Sr6(O2)7 in C2/m; r2SCAN; cell volume: 577.6 Å³; number of atoms in the cell: 40
orthorhombic TaMo in Cmme; r2SCAN+SOC; cell volume (8 atoms): 133.8 Å³; volume per atom: 16.72 Å³
cubic Sr$_3$PBi in Pm$\bar{3}$m; r2SCAN+SOC; cell volume: 191.2 Å³; number of formula units Z: 1
tetragonal NbZn$_2$Al in P4/mmm; r2SCAN; cell volume (Z = 1): 60.12 Å³; volume per atom: 15.03 Å³
MnGa2Cl8 in C2/m; r2SCAN+U+rVV10; cell volume: 570.5 Å³; number of atoms in the cell: 22; volume per atom: 25.93 Å³
rhombohedral CaBi$_2$NbO$_6$ in R3; LDA; cell volume (hexagonal axes): 412.6 Å³; number of formula units Z: 3
tetragonal Mg$_3$CuAg$_2$ in P4/mmm; r2SCAN; cell volume: 102.7 Å³; number of atoms in the cell: 6
orthorhombic HfSnSe$_4$ in Cmmm; PBEsol; cell volume: 321.8 Å³; number of atoms in the cell: 12; volume per atom: 26.82 Å³
tetragonal La$_2$Ag$_4$Ga$_3$Sn in P$\bar{4}$m2; r2SCAN; cell volume: 219.7 Å³; number of formula units Z: 1
monoclinic Cu₂CeNa₂Te₄ in C2/m; r2SCAN+rVV10; cell volume (18 atoms): 490.7 Å³
Si2S3O in C2; r2SCAN; cell volume: 247.4 Å³; number of formula units Z: 2
triclinic C$_{18}$H$_{10}$F$_2$N$_2$O$_4$ in P$\bar{1}$; HSE06+D3(BJ); cell volume: 362.9 Å³; number of atoms in the cell: 36
stannite Cu$_2$MnGeSe$_4$; PBEsol; cell volume: 345.5 Å³; number of formula units Z: 2
trigonal Ti$_2$N$_2$S in P$\bar{3}$m1; r2SCAN+D3(BJ); cell volume: 59.69 Å³; number of formula units Z: 1
tetragonal Cs$_2$MgPbP$_2$ in P$\bar{4}$m2; r2SCAN; cell volume (Z = 1): 197.0 Å³; volume per atom: 32.84 Å³
monoclinic cadmium tellurate in P2/c; HSE06; cell volume (Z = 2): 153.6 Å³
CaCu4Sb2 in P42/mnm; PET-OMat-S (machine-learned potential); cell volume (14 atoms): 258.1 Å³
trigonal CdZnO$_2$ in P3m1; PBE; cell volume: 58.78 Å³; number of formula units Z: 1; volume per atom: 14.69 Å³
trigonal Sb$_2$GaP$_2$As in P3m1; PBEsol (remark: doubtful: it relaxed to a cell whose proportions differ from the given one's by over 8%); cell volume (Z = 1): 167.4 Å³
monoclinic SnGe$_4$O$_9$ in C2; HISS; cell volume (Z = 2): 355.2 Å³
rhombohedral MnRu$_4$Ga$_3$ in R$\bar{3}$m; r2SCAN (remark: not the ground state); cell volume (hexagonal axes): 321.7 Å³; number of atoms in the cell: 24; volume per atom: 13.40 Å³
AuCu2Ag in Pmmm; PBEsol; cell volume (Z = 1): 56.50 Å³; volume per atom: 14.13 Å³
rock-salt stannous selenide in Fm$\bar{3}$m; PET-OMAD-S (machine-learned potential); cell volume: 210.3 Å³; number of atoms in the cell: 8; volume per atom: 26.28 Å³
orthorhombic MgGe$_2$O$_5$ in Cmcm; TM (remark: doubtful: the cell isn't fully relaxed); cell volume (Z = 4): 343.5 Å³; volume per atom: 10.74 Å³
trigonal InGaAlP$_3$ in P3m1; vdW-DF-cx; cell volume (6 atoms): 132.5 Å³; volume per atom: 22.08 Å³
cubic Cu$_3$AsSe$_4$ in P$\bar{4}$3m; PET-OMat-S (machine-learned potential); cell volume (8 atoms): 176.9 Å³
tetragonal Mg$_3$Y$_4$Ag in P4/mmm; r2SCAN; cell volume: 212.7 Å³; number of atoms in the cell: 8